When Ru2Ni3Al3Si2 (Amm2) is calculated with DFT-r2SCAN, the longest Al bond length in the first coordination shell is 2.940 Å.

When Ta16AlGa (C2/m) (at 2.5 GPa) is calculated with DFT-r2SCAN, the longest Al bond length in the first coordination shell is 3.400 Å and the relative volume variation is -1.244 %.